Simulation summary

| Formula | Space group | Functional | Onset of direct absorption at 1 per μm [eV] | Computed onset above band gap [eV] | Onset of direct absorption at 10 per μm [eV] | Direct absorption at 589 nm [per μm] | Efficiency of an ideal solar cell 0.5 μm thick by direct absorption [%] |
|---|---|---|---|---|---|---|---|
| rhombohedral MnHfF6 | R-3 | r2SCAN+U shifted to the HSE06 gap | 6.62 | 0.39 | 6.81 | 0.00 | 0.0 |
| Ba(OCN)I | Pnma | r2SCAN shifted to the HSE06 gap with spin–orbit coupling | 5.50 | 0.13 | 5.79 | 0.00 | 0.0 |
| monoclinic Rb2CdThS4 | P2/m | r2SCAN+rVV10 shifted to the HSE06 gap | 3.48 | 0.62 | 3.85 | 0.00 | 1.4 |
| triclinic C29H33BNO2P | P1 | r2SCAN+rVV10 shifted to the HSE06 gap | 4.43 | 0.04 | 5.19 | 0.00 | 0.0 |
| SrSeF6 | R-3m | r2SCAN shifted to the HSE06 gap | 5.38 | 0.09 | 5.41 | 0.00 | 0.0 |
| triclinic C20H26FNO2 | P1 | r2SCAN+rVV10 shifted to the HSE06 gap | 5.27 | 0.01 | 5.27 | 0.00 | 0.0 |
| triclinic C12H14N2O5 | P-1 | r2SCAN+rVV10 shifted to the HSE06 gap | 3.73 | 0.18 | 3.94 | 0.00 | 0.5 |
| β-MgMoO4 | C2/m | r2SCAN shifted to the HSE06 gap | 5.36 | 0.16 | 5.50 | 0.00 | 0.0 |
| monoclinic BaNp(PO4)2 | C2/c | r2SCAN shifted to the HSE06 gap | 3.91 | 0.06 | 5.57 | 0.00 | 0.1 |
| Wadsley–Roth Nb9O21(PO4) | I-4 | r2SCAN shifted to the HSE06 gap | 4.26 | 0.57 | 4.62 | 0.00 | 0.0 |
| natrotantite (Na2Ta4O11) | - | r2SCAN shifted to the HSE06 gap | 5.19 | 0.14 | 5.28 | 0.00 | 0.0 |
| orthorhombic TlHBr | Immm | r2SCAN+rVV10 shifted to the HSE06 gap | 3.52 | 0.37 | 3.99 | 0.00 | 1.2 |
| orthorhombic K2CuMgCl5 | Cmc2_1 | r2SCAN+rVV10 shifted to the HSE06 gap | 4.26 | 0.33 | 6.69 | 0.00 | 0.0 |
| VOF3 | Cm | r2SCAN+rVV10 shifted to the HSE06 gap | 4.97 | 0.02 | 5.42 | 0.00 | 0.0 |
| NaIn(IO3)4 | P21/c | r2SCAN+rVV10 shifted to the HSE06 gap | 4.69 | 0.19 | 4.83 | 0.00 | 0.0 |
| monoclinic NaLu(SeO4)2 | C2/m | r2SCAN shifted to the HSE06 gap | 6.20 | 0.53 | 6.75 | 0.00 | 0.0 |